Calculated properties

MoPt2-type VPt2 [Immm] was studied in PET-OMat-S (machine-learned potential) (remark: without LO-TO splitting), where its maximum zone-center phonon frequency (no LO-TO splitting) equals 220 1/cm.

Within Stillinger-Weber (force field), Zn4Hg3CdS8 [No. 156] (remark: without LO-TO splitting) is found to have a maximum zone-center phonon frequency (no LO-TO splitting) of 451 1/cm.

SrH4P2O6 [No. 2] was studied in r²SCAN+rVV10 (remark: without LO-TO splitting), where its maximum zone-center phonon frequency (no LO-TO splitting) equals 3256 1/cm.

Within DFT (r2SCAN), α-sodium monouranate (remark: without LO-TO splitting) is found to have a maximum zone-center phonon frequency (no LO-TO splitting) of 760 1/cm.